Computed values

compound	symmetry	functional	remark	result
orthorhombic MgSiN₂	No. 33	PBE+D4	doubtful: the cell isn't fully relaxed	volume of the conventional unit cell 171.4 Å³; number of formula units Z 4; volume per atom 10.72 Å³
tetragonal InCuSr₂O₃S	No. 129	HSE06	-	conventional cell volume 260.4 Å³; number of formula units Z 2; volume per atom 16.27 Å³
cubic IrTaSi	No. 216	PBEsol	-	cell volume V 204.8 Å³; number of atoms in the cell 12
antiperovskite GaMn₃C	No. 221	SevenNet-l3i5 (machine-learned potential)	-	cell volume 56.02 Å³; number of formula units Z 1
rhombohedral ZnMg₃Ca₂	No. 166	r²SCAN+D4	-	unit cell volume (hexagonal axes) 462.6 Å³; number of formula units Z 3; volume per atom 25.70 Å³
hexagonal CdCsAs	No. 194	r2SCAN	-	unit cell volume 211.4 Å³; number of atoms in the cell 6; volume per atom 35.23 Å³
cubic NpNiRa₂O₆	No. 225	r²SCAN+U	-	unit-cell volume (Z = 4) 597.2 Å³; volume per atom 14.93 Å³
tetragonal AgZnBa₂N	No. 123	SevenNet-0 (machine-learned potential)	-	unit cell volume 133.9 Å³; number of atoms in the cell 5; volume per atom 26.79 Å³
K8Hg3CdTe4	Pm-3m	r²SCAN+rVV10	-	unit cell volume (16 atoms) 553.4 Å³
rhombohedral TaKO₃	No. 148	r2SCAN	-	volume of the conventional unit cell (hexagonal axes) 456.3 Å³; number of formula units Z 6
Sr2Al4Te5Se3	P1	r2SCAN	-	unit cell volume 439.7 Å³; number of atoms in the cell 14
TaMnNi6	P4/mmm	r2SCAN	-	unit cell volume 93.07 Å³; number of formula units Z 1